crystal & symmetry & method & remark & result & lab value \\
\hline
Sr2Bi2S5 & Pnma & r2SCAN+rVV10 & - & computed E$_g$ 1.5 eV & - \\
BaCu$_2$GeSeS$_3$ & P1 & DFT-r2SCAN & - & computed E$_g$ 0.8 eV & - \\
Sr$_8$Fe$_2$Ru$_2$O$_{13}$ & C2/m & r2SCAN+U & - & G 56.7 GPa; Young's modulus (Y) 144 GPa; Poisson's coefficient ν 0.27; calculated density 5.51 g/cm³; bulk modulus 101 GPa; universal anisotropy index (5G_V/G$_R$ + K$_V$/K$_R$ − 6) 0.28 & - \\
ordered In$_{0.5}$Al$_{0.5}$F$_3$ & P-31c & DFT-r2SCAN & - & maximum polar-mode LO frequency ω$_{LO}$ 723 1/cm & - \\
B3 BeSe & - & AFQMC on the volume (with the RPA's size correction and r2SCAN+rVV10's curve) & - & V$_0$ (AFQMC) 16.95 Å³/atom; B$_{AFQMC}$ 82 GPa & bulk modulus = 92 GPa (zincblende) \\
Cd$_3$Te$_2$S & P3m1 & DFT-r2SCAN & - & cell volume per atom 32 Å³/atom & - \\
NaLiSbAsO$_6$ & R3 & r2SCAN+rVV10 & - & bulk elastic modulus 70 GPa & - \\
Re3S4Cl & P21/c & DFT-r2SCAN & - & V$_{zz}$(Cl) 17.8 ×10²¹ V/m²; η$_Q$(Cl) 0.63; modulus of the chlorine nuclear quadrupole coupling e²Qq/h 35.1 MHz; highest-frequency Cl NQR line 18.7 MHz & - \\
In$_2$Te$_5$(I) & - & r2SCAN+SOC & The undoped crystal's own electrons and holes change the coefficient by 10 μV/K or more up to 10¹⁸ per cm³ at 900 K, and the second set's often at heavier doping and lower temperature too. Those values hang on the gap, and on giving electrons and holes the same relaxation time. r2SCAN usually makes a gap too narrow. HSE06 gives these bands a gap of 1.22 eV & intrinsic S(600 K) along the σ$_{max}$ axis -307 μV K⁻¹; intrinsic S(900 K) along the σ$_{max}$ axis -238 μV K⁻¹; undoped Seebeck coefficient along the third-best conducting direction at 600 K -245 μV K⁻¹; undoped Seebeck coefficient along the third-best conducting direction at 900 K -230 μV K⁻¹ & - \\
CsAgHfS3 & P21/m & r2SCAN+rVV10 & - & V$_{zz}$(Hf) -12.5 ×10²¹ V/m²; η$_Q$(Hf) 0.72; modulus of the hafnium nuclear quadrupole coupling e²Qq/h 1015 MHz; highest-frequency Hf NQR line 206 MHz & - \\
Tl$_2$Te$_3$O$_7$ & P-1 & DFT-r2SCAN & - & B/G 1.61; longitudinal wave speed c$_L$ 2.53 km s⁻¹; transverse elastic wave velocity v$_t$ 1.47 km s⁻¹; average elastic wave velocity v$_m$ 1.63 km s⁻¹; T$_{Debye}$ 184 K; minimum lattice thermal conductivity κ$_{min}$ 0.44 W/mK & - \\
wolframite-type FeWO$_4$ & - & DFT-r2SCAN & - & volume magnetization μ$_{0M}$ 0.00 T; energy of the lowest non-ferromagnetic order relative to the ferromagnetic state -18 meV per magnetic atom & - \\